Simulation summary

Ba2H2Te (I4/mmm) was studied in G0W0@r2SCAN (with r2SCAN's spin-orbit coupling added), where its calculated lowest direct energy gap at the G0W0 level including spin–orbit interaction equals 2.97 eV and its calculated E<sub>g</sub>,dir − E<sub>g</sub> (G0W0+SOC) equals 0.01 eV.

monoclinic MgHgCr<sub>2</sub>O<sub>8</sub> (C2/m) was studied in G0W0@r2SCAN (with r2SCAN's spin-orbit coupling added), where its calculated lowest direct energy gap at the G0W0 level including spin–orbit interaction equals 3.68 eV and its calculated E<sub>g</sub>,dir − E<sub>g</sub> (G0W0+SOC) equals 0.17 eV.

Within G0W0@r2SCAN (with r2SCAN's spin-orbit coupling added), KMgAs (P63/mmc) is found to have a calculated lowest direct energy gap at the G0W0 level including spin–orbit interaction of 1.87 eV and a calculated E<sub>g</sub>,dir − E<sub>g</sub> (G0W0+SOC) of 0.00 eV.

Within G0W0@r2SCAN (with r2SCAN's spin-orbit coupling added), Tl3PO3S (R-3) is found to have a calculated lowest direct energy gap at the G0W0 level including spin–orbit interaction of 3.35 eV and a calculated E<sub>g</sub>,dir − E<sub>g</sub> (G0W0+SOC) of 0.44 eV.

orthorhombic BaHgSe<sub>2</sub> (Cmc2<sub>1</sub>) was studied in G0W0@r2SCAN (with r2SCAN's spin-orbit coupling added), where its calculated lowest direct energy gap at the G0W0 level including spin–orbit interaction equals 1.78 eV and its calculated E<sub>g</sub>,dir − E<sub>g</sub> (G0W0+SOC) equals 0.00 eV.

orthorhombic potassium triselenide (Cmc2<sub>1</sub>) was studied in G0W0@r2SCAN (with r2SCAN's spin-orbit coupling added), where its calculated lowest direct energy gap at the G0W0 level including spin–orbit interaction equals 2.15 eV and its calculated E<sub>g</sub>,dir − E<sub>g</sub> (G0W0+SOC) equals 0.08 eV.

monoclinic TeSeO<sub>4</sub> (P2<sub>1</sub>) was studied in G0W0@r2SCAN (with r2SCAN's spin-orbit coupling added), where its calculated lowest direct energy gap at the G0W0 level including spin–orbit interaction equals 4.51 eV and its calculated E<sub>g</sub>,dir − E<sub>g</sub> (G0W0+SOC) equals 0.28 eV.

RbLu2ScO5 (P3m1) was studied in G0W0@r2SCAN (with r2SCAN's spin-orbit coupling added), where its calculated lowest direct energy gap at the G0W0 level including spin–orbit interaction equals 5.66 eV and its calculated E<sub>g</sub>,dir − E<sub>g</sub> (G0W0+SOC) equals 0.34 eV.

Cs3KI4 (Pm-3m) was studied in G0W0@r2SCAN (with r2SCAN's spin-orbit coupling added), where its calculated lowest direct energy gap at the G0W0 level including spin–orbit interaction equals 6.06 eV and its calculated E<sub>g</sub>,dir − E<sub>g</sub> (G0W0+SOC) equals 0.00 eV.

double perovskite calcium orthotellurate was studied in G0W0@r2SCAN (with r2SCAN's spin-orbit coupling added), where its calculated lowest direct energy gap at the G0W0 level including spin–orbit interaction equals 6.65 eV and its calculated E<sub>g</sub>,dir − E<sub>g</sub> (G0W0+SOC) equals 0.31 eV.

PdBrCl (P-1) was studied in G0W0@r2SCAN (with r2SCAN's spin-orbit coupling added), where its calculated lowest direct energy gap at the G0W0 level including spin–orbit interaction equals 2.55 eV and its calculated E<sub>g</sub>,dir − E<sub>g</sub> (G0W0+SOC) equals 0.41 eV.

Within G0W0@r2SCAN (with r2SCAN's spin-orbit coupling added), monoclinic Cd<sub>5</sub>Te<sub>4</sub>Cl<sub>2</sub> (C2/c) is found to have a calculated lowest direct energy gap at the G0W0 level including spin–orbit interaction of 1.90 eV and a calculated E<sub>g</sub>,dir − E<sub>g</sub> (G0W0+SOC) of 0.00 eV.